Simulation summary

Zr<sub>3</sub>Ni<sub>8</sub>Cu in R3m
functional: r2SCAN
energy above the convex hull: 26 meV per atom
energy of cohesion: 5.24 eV atom⁻¹
N(E<sub>F</sub>): 0.73 per eV per atom
band-structure Sommerfeld coefficient γ<sub>band</sub>: 20.6 mJ/(mol K²)
density: 8.54 g/cm3

La<sub>8</sub>PtAu<sub>2</sub> in C2/m
functional: r2SCAN
energy above the convex hull: 38 meV per atom
energy of cohesion: 4.56 eV atom⁻¹
N(E<sub>F</sub>): 0.82 per eV per atom
band-structure Sommerfeld coefficient γ<sub>band</sub>: 21.3 mJ/(mol K²)
density: 8.32 g/cm3
formation energy with SOC: -0.570 eV atom⁻¹

Ba3Ag2Sn2 in C2/m
functional: r2SCAN
energy above the convex hull: 52 meV per atom
energy of cohesion: 3.18 eV atom⁻¹
N(E<sub>F</sub>): 0.57 per eV per atom
band-structure Sommerfeld coefficient γ<sub>band</sub>: 9.52 mJ/(mol K²)
density: 5.75 g/cm3
formation energy with SOC: -0.558 eV atom⁻¹

cubic antiperovskite Sr<sub>3</sub>NBi
functional: PBEsol
orientation-averaged linear thermal expansion coefficient α<sub>L</sub>(300 K): 13.56 ppm/K
Grüneisen γ(300 K): 1.376
C<sub>P</sub>(T = 300 K): 120.20 J/(mol K)
entropy at 298.15 K: 201.85 J/(mol K)

AgGaTeSe in I2<sub>1</sub>2<sub>1</sub>2<sub>1</sub>
functional: r2SCAN+rVV10
50 K vibrational entropy: 35.6 J/(mol K)
100 K vibrational entropy: 76.8 J/(mol K)
200 K vibrational entropy: 134.8 J/(mol K)
298 K vibrational entropy: 172.4 J/(mol K)
600 K vibrational entropy: 240.8 J/(mol K)
1000 K vibrational entropy: 291.2 J/(mol K)

ordered MgSn<sub>0.5</sub>Si<sub>0.5</sub>O<sub>3</sub> in R3
functional: PBEsol
mean electronic dielectric constant ε<sub>∞</sub>: 3.581
orientation-averaged linear thermal expansion coefficient α<sub>L</sub>(300 K): 7.402 ppm/K
Grüneisen γ(300 K): 1.251
C<sub>P</sub>(T = 300 K): 88.55 J/(mol K)
entropy at 298.15 K: 69.55 J/(mol K)
polarization-averaged long-wavelength refractive index: 1.892

Ti3PdAl2 in Cmmm
functional: r2SCAN
energy above the convex hull: 1 meV per atom
energy of cohesion: 4.74 eV atom⁻¹
N(E<sub>F</sub>): 0.50 per eV per atom
band-structure Sommerfeld coefficient γ<sub>band</sub>: 7.02 mJ/(mol K²)
density: 5.28 g/cm3

Si<sub>3</sub>NbHf<sub>2</sub>N<sub>6</sub> in P3m1
functional: PBEsol+DMFT
Sommerfeld parameter γ: 7.97 mJ/(mol K²)

NiPd2Te6 in C2/m
functional: r2SCAN+rVV10
energy above the convex hull: 6 meV per atom
energy of cohesion: 3.51 eV atom⁻¹
N(E<sub>F</sub>): 0.47 per eV per atom
band-structure Sommerfeld coefficient γ<sub>band</sub>: 9.99 mJ/(mol K²)
density: 8.01 g/cm3
formation energy with SOC: -0.304 eV atom⁻¹

(100)-oriented NbPt<sub>2</sub> surface in Immm, slab thickness = 4.2 Å
functional: PBEsol+DMFT
Sommerfeld parameter γ: 9.249 mJ/(mol K²)

RhAgTe<sub>4</sub> in P2/m
functional: PBEsol+DMFT
Sommerfeld parameter γ: 4.992 mJ/(mol K²)

ordered CaGa<sub>1.5</sub>Al<sub>2.5</sub> in P-4m2
functional: r2SCAN
energy above the convex hull: 44 meV per atom
energy of cohesion: 3.38 eV atom⁻¹
N(E<sub>F</sub>): 0.26 per eV per atom
band-structure Sommerfeld coefficient γ<sub>band</sub>: 3.10 mJ/(mol K²)
density: 3.47 g/cm3